Within SevenNet-l3i5 (machine-learned potential), tetragonal calcium nickel germanide CaNi₄Ge₆ [I-42m, no. 121] is found to have a unit cell volume (22 atoms) of 351.3 Å³.
Within GFN1-xTB (tight binding), trigonal WTi₃Se₅TeS₂ [P3m1, no. 156] (remark: doubtful: it relaxed to a cell whose proportions differ from the given one's by over 8%) is found to have a unit cell volume of 220.3 Å³ and a number of formula units Z of 1.
periclase (MgO) was studied in WC, where its unit cell volume equals 75.17 Å³ and its number of atoms in the cell equals 8.
rhombohedral barium europium oxide BaEuO₂ [R-3m, no. 166] was studied in DFT-r2SCAN, where its unit cell volume (hexagonal axes) equals 219.6 Å³ and its number of atoms in the cell equals 12.
orthorhombic vanadium palladium antimonide V₃PdSb₃ [Ama2, no. 40] was studied in r2SCAN+rVV10, where its unit cell volume equals 545.2 Å³ and its number of formula units Z equals 4.
Within r2SCAN+rVV10, cubic ScTiPt₂ intermetallic [Fm-3m, no. 225] is found to have a unit cell volume (16 atoms) of 265.0 Å³ and a volume per atom of 16.56 Å³.
WC-type TaN was studied in DFT-PBE, where its unit cell volume (Z = 1) equals 21.84 Å³ and its volume per atom equals 10.92 Å³.
rhombohedral indium aluminum arsenide In₃Al₂As₅ [R3m, no. 160] was studied in GFN1-xTB (tight binding), where its unit cell volume (hexagonal axes) equals 747.2 Å³ and its number of formula units Z equals 3.
Within PET-OMAD-S (machine-learned potential), orthorhombic Mg₇GeN₆ [Ibam, no. 72] is found to have a unit cell volume of 660.6 Å³ and a number of atoms in the cell of 56.
kesterite Ag₂ZnSiSe₄ was studied in DFT (LDA), where its unit cell volume (Z = 2) equals 367.0 Å³.
Within DFT-HSE06, orthorhombic YAu intermetallic [Cmcm, no. 63] is found to have a unit cell volume (Z = 4) of 191.8 Å³ and a volume per atom of 23.98 Å³.
Within DFT-r2SCAN, trigonal lutetium thorium sulfide Lu₂ThS₃ [P-3m1, no. 164] is found to have a unit cell volume of 124.4 Å³ and a number of formula units Z of 1.
Within DFT-r2SCAN, cubic AuSnBi intermetallic [F-43m, no. 216] is found to have a unit cell volume of 326.1 Å³ and a number of atoms in the cell of 12.
trigonal potassium lithium sulfide KLiS₂ [P3m1, no. 156] was studied in SevenNet-0+D3(BJ) (machine-learned potential), where its unit cell volume equals 376.2 Å³, its number of formula units Z equals 4 and its volume per atom equals 23.51 Å³.
tetragonal BaPd₂Sn₂ intermetallic [P4/nmm, no. 129] was studied in DFT-r2SCAN, where its unit cell volume (Z = 2) equals 245.4 Å³ and its volume per atom equals 24.54 Å³.
tetragonal CrGaAl intermetallic [P4₂/mmc, no. 131] was studied in DFT-r2SCAN, where its unit cell volume (Z = 2) equals 103.0 Å³ and its volume per atom equals 17.17 Å³.
K2PbSeSO8 [R3m] was studied in DFT-HSE06, where its unit cell volume (hexagonal axes, 39 atoms) equals 587.2 Å³.
Within DFT-r2SCAN, triclinic Ca₄Pb₃Ti₃Ta₅O₂₄F₃ [P1, no. 1] is found to have a unit cell volume of 562.4 Å³ and a number of atoms in the cell of 42.
Hg5Se4Te [I-4m2] was studied in SevenNet-0 (machine-learned potential), where its unit cell volume equals 641.0 Å³ and its number of formula units Z equals 2.
tetragonal FeAl intermetallic [P4/mmm, no. 123] was studied in DFT-r2SCAN, where its unit cell volume (2 atoms) equals 25.18 Å³.
Within DFT-r2SCAN, monoclinic zinc beryllium oxide Zn₃Be₂O₅ [P2₁, no. 4] is found to have a unit cell volume (80 atoms) of 759.2 Å³.
tetragonal magnesium lithium tin telluride MgLi₂SnTe₄ [I-4, no. 82] was studied in DFT-PBEsol, where its unit cell volume (16 atoms) equals 515.0 Å³ and its volume per atom equals 32.18 Å³.
tetragonal thallium gallium aluminum arsenide TlGa₂AlAs₄ [I-42m, no. 121] was studied in PET-OMAD-S (machine-learned potential), where its unit cell volume equals 391.2 Å³ and its number of formula units Z equals 2.
Within DFT-HSE06, hexagonal ZrTiN₂S [P6₃mc, no. 186] is found to have a unit cell volume (10 atoms) of 132.1 Å³.
Within DFT-HSE06, Ba3NbAs3O [Pnma] is found to have a unit cell volume (32 atoms) of 1025 Å³.
PtICl [R-3m] was studied in r2SCAN+rVV10, where its unit cell volume (hexagonal axes, 54 atoms) equals 1541 Å³.
orthorhombic GaAl₃N₂P₂ [Cmm2, no. 35] was studied in DFT-HSE06, where its unit cell volume equals 239.0 Å³ and its number of formula units Z equals 2.
trigonal Zr(SeO₃)₂ [P-3, no. 147] was studied in DFT-r2SCAN, where its unit cell volume (Z = 1) equals 144.6 Å³.
trigonal ordered AlP₀.₅Sb₀.₅ [P3m1, no. 156] was studied in PET-OMat-S (machine-learned potential), where its unit cell volume (4 atoms) equals 101.0 Å³ and its volume per atom equals 25.25 Å³.
monoclinic Sn₂Ge₂Se₂STe [Pm, no. 6] was studied in rev-vdW-DF2, where its unit cell volume (8 atoms) equals 211.5 Å³.
cubic CaLaPdGa intermetallic [F-43m, no. 216] was studied in DFT (LDA), where its unit cell volume (16 atoms) equals 362.6 Å³ and its volume per atom equals 22.66 Å³.
Within r2SCAN+U, orthorhombic VClF [Pmma, no. 51] is found to have a unit cell volume of 108.1 Å³ and a number of formula units Z of 2.